Calculated properties

With MACE-MPA-0 (machine-learned potential), we obtain for Rb2Ge2Se5 [P21/c] a bulk modulus of 9 GPa.

With r2SCAN+U+rVV10, we obtain for rubidium strontium iron bromide (RbSrFeBr5) [#15] a field gradient Vzz (Rb) of 3.99 ×10²¹ V/m², a field gradient's asymmetry (Rb) of 0.47, a quadrupole coupling size (Rb) of 12.9 MHz, a highest NQR line (Rb) of 6.68 MHz, a field gradient Vzz (Sr) of -5.96 ×10²¹ V/m² and a field gradient's asymmetry (Sr) of 0.20.

With DFT (r2SCAN), we obtain for Sr3Ga3Ge2NbO14 [#150] (remark: signs depend on the cell's orientation) a Pockels coefficient (r11) of 0.60 pm/V and a Pockels coefficient (r41) of 0.13 pm/V.

With r2SCAN+rVV10, we obtain for C24H16N8O12 [#2] an energy above hull of 454 meV/atom, a cohesive energy of 5.07 eV/atom and a density of 1.69 g/cm³.

Calculations on orthorhombic VB(010) on a hexagonal MoTe2(0001) substrate with r2SCAN+rVV10 with HSE06 band edges (remark: this method failed a lab check: a barrier's change between two metals on one substrate) yield an electron barrier of 0.34 eV and a hole barrier of 0.87 eV.

Calculations on Ga2AlAs2P [#8] with r2SCAN+D3(BJ) (remark: doubtful: it includes the strain energy of another functional's geometry) yield an energy of mixing from Ga2AlP3 and Ga2AlAs3 in the Cmc21 structure of 5.944 meV/atom.

Calculations on C14H14Mn2N2O16P2 [#2] with r2SCAN+rVV10 yield a magnetic moment of 0.0 μB/atom.

Calculations on hafnium iridium germanide (HfIr6Ge6) [#191] with DFT (PBEsol) yield a formation energy of -0.3 eV/atom.

Calculations on barium gold oxide (BaAu2O2) [#141] with SCAN+rVV10 yield a hole mass (harmonic mean over directions) of 0.405 m_e.

With r2SCAN+U+rVV10, we obtain for the (01-18) surface of Cu(CO)(BF4) [R3m] a surface energy of 0.1 J/m2.

With r2SCAN+SOC, we obtain for electrons in sodium tin sulfide (Na4SnS4) [#114] a Seebeck coefficient at 900 K (doping 1e+18 per cm³) of -512 μV/K, a Seebeck coefficient at 900 K (doping 1e+19 per cm³) of -316 μV/K, a Seebeck coefficient at 900 K (doping 1e+20 per cm³) of -142 μV/K and a Seebeck coefficient at 900 K (doping 1e+21 per cm³) of -43 μV/K.

With r2SCAN+rVV10, we obtain for Y2C2Te [#12] a bulk modulus of 82 GPa.

With DFT (r2SCAN), we obtain for double perovskite Ba2MgReO6 a field gradient Vzz (Ba) of 0.00 ×10²¹ V/m², a field gradient Vzz (Mg) of 0.00 ×10²¹ V/m², a field gradient Vzz (Re) of 0.00 ×10²¹ V/m², a field gradient Vzz (O) of 3.11 ×10²¹ V/m², a field gradient's asymmetry (O) of 0.00 and a quadrupole coupling size (O) of 1.93 MHz.

With DFT (r2SCAN), we obtain for bromine substituting for sulfur in HfZrCS [#164] (1 out of 8) a substitution energy of 2.4 eV.

With r2SCAN+rVV10, we obtain for barium vanadium selenide (Ba2VSe5) [#8] a mean Bader charge (Ba) of 1.47 e, a mean Bader charge (V) of 1.42 e and a mean Bader charge (Se) of -0.87 e.

With DFT (r2SCAN), we obtain for intermetallic HfNb3 [#71] an absorption of a small sphere in water (400 to 700 nm) of 16 μm²/μm³ and an absorption of a small sphere in water (700 to 1350 nm) of 3.0 μm²/μm³.

Calculations on praseodymium ruthenium antimonide (PrRu4Sb12) [#204] with DFT (r2SCAN) yield an absorption of a small sphere in water (400 to 700 nm) of 7.3 μm²/μm³ and an absorption of a small sphere in water (700 to 1350 nm) of 2.4 μm²/μm³.

Calculations on intermetallic CuGaSn [#69] with PET-OMat-S (machine-learned potential) (remark: without LO-TO splitting) yield a highest zone-center phonon of 182 cm-1.

Calculations on YPt2NiB [P4/mmm] with PET-OMat-S (machine-learned potential) yield a lowest optical phonon at the zone centre (negative if imaginary) of -78.22 cm⁻¹.

With r2SCAN+rVV10, we obtain for potassium thallium cerium selenide (K4TlCe3Se8) [#166] a magnetic moment of 0.1 μB/atom.

Calculations on intermetallic La5NiAg4 [#123] with DFT (r2SCAN) yield a resistivity times mean free path along worst axis of 17.3 ×10⁻¹⁶ Ω m².

With DFT (r2SCAN), we obtain for a random alloy of Cd0.636Zn0.364S [#216] a mean nearest neighbour distances (Zn–S) of 2.36 Å and a mean nearest neighbour distances (Cd–S) of 2.53 Å.

Calculations on barium copper scandium telluride (BaCuScTe3) [#63] with GW (G₀W₀@r2SCAN) yield a quasiparticle weight at valence top of 0.75 and a quasiparticle weight at conduction bottom of 0.74.

With DFT (r2SCAN), we obtain for intermetallic Sr2MgZn3 [#69] an interband ε2 (3 eV) of 4.4 and an interband ε2 (5 eV) of 2.8.